Computed values

DFT-HSE06 predicts that monoclinic K₂UOs₃O₁₂ (C2) has a calculated least direct gap of 0.72 eV.

DFT-HSE06 predicts that C20H24Cl4N6Zn2 (P-1) has a calculated least direct gap of 3.80 eV and a calculated band gap with spin-orbit coupling of 3.77 eV.

DFT-r2SCAN gives cubic Ra₂GdNpO₆ (Fm3̄m) a calculated least direct gap of 1.08 eV.

DFT-HSE06 predicts that monoclinic La₁₅GdO₂₄ (C2) has a calculated least direct gap of 5.08 eV.

DFT-r2SCAN gives monoclinic Y₃CuSe₆ (P2₁/m) a calculated least direct gap of 0.92 eV.

DFT-HSE06 gives monoclinic Mg₃Sb₂Se₆ (C2/m) a calculated least direct gap of 1.22 eV and a calculated band gap with spin-orbit coupling of 0.95 eV.

r2SCANh gives Ca8As2S5 (Cmc21) a calculated least direct gap of 1.59 eV, a calculated band gap with spin-orbit coupling of 1.57 eV, a density of 2.79 g/cm³ and an energy above competing phases of 37 meV/atom.

DFT-HSE06 predicts that triclinic V₄Mo₂O₁₃ (P1) has a calculated least direct gap of 1.37 eV.